Calculated properties

Q: What does r2SCAN+SOC give for SrCa3Ge6 (Pm, no. 6)?
A: The volume of the conventional unit cell is 285.0 Å³ and the number of formula units Z is 1.